Computed values

r²SCAN run on Ba3MgAu5 (space group P-62m, No. 189) finished: magnetic moment per formula unit = 0.00 μB
r²SCAN run on W3GaSi5 (space group C2, No. 5) finished: total magnetic moment = 0.00 μB/formula unit
r²SCAN run on W2FeIr9 (space group P4/mmm, No. 123) finished: total spin moment per formula unit = 0.00 μB
PBE run on ZnIn2Se4 (space group I-4) finished: total spin moment = 0.00 μB per formula unit
r²SCAN run on Mg2SnGeP4 (space group I-4, No. 82) finished: magnetic moment per formula unit = 0.00 μB
HSE06+D3 run on BaSnS3 (space group Pnma) finished: magnetic moment = 0.00 μB/formula unit
r²SCAN run on iron(II,III) oxide (space group F-43m, No. 216) (remark: another spin order may be lower) finished: magnetic moment = 9.00 μB/formula unit
r²SCAN+SOC run on CrCl6 (space group P-31m, No. 162) finished: magnetic moment = 0.01 μB per formula unit
r²SCAN run on trirutile nickel tantalate finished: net magnetic moment = 2.00 μB/formula unit
HSE06 run on barite-type lead sulfate finished: total spin moment = 0.00 μB/formula unit
r²SCAN+rVV10 run on Bi2Cr4O15 (space group C2, No. 5) finished: total magnetic moment = 0.00 μB/formula unit
r²SCAN+rVV10 run on HT-lithium cobalt oxide finished: net moment = 0.00 μB/formula unit
r²SCAN+rVV10 run on zinc silicon arsenide (space group Pmc21, No. 26) finished: net moment = 0.00 μB/formula unit
HSE06 run on CsPN2 (space group C2/c, No. 15) finished: total magnetic moment = 0.00 μB per formula unit
PBEsol run on Na2MgPdH6 (space group Fm-3m, No. 225) finished: magnetic moment per formula unit = 0.00 μB
r²SCAN run on CsPmO2 (space group P63/mmc, No. 194) (remark: 4f moments left out) finished: net magnetic moment = 0.00 μB per formula unit
r²SCAN run on LiTiTa3N5 (space group C2/m, No. 12) (remark: the magnetic order is undecided) finished: net moment m per formula unit = 0.12 μ_B
LDA run on L10 PdFe (space group P4/mmm, No. 123) finished: total magnetic moment per formula unit = 3.22 μB
r²SCAN run on Ba2Ni3 (space group P-3m1, No. 164) finished: magnetic moment = 0.43 μB/formula unit
r²SCAN run on Sr4IrZn3 (space group Pm, No. 6) finished: net moment m per formula unit = 0.00 μ_B
r²SCAN+rVV10 run on CaLa2Si2 (space group P4/mbm, No. 127) finished: total spin moment per formula unit = 0.00 μB
r²SCAN run on NbCoRhGa (space group F-43m) finished: total magnetic moment = 2.0 μB per formula unit
r²SCAN run on CoNiIrGa (space group F-43m, No. 216) finished: magnetic moment per formula unit = 2.69 μB
r²SCAN+rVV10 run on HgGa2Si6Se2 (space group P-3m1, No. 164) finished: total spin moment = 0.00 μB per formula unit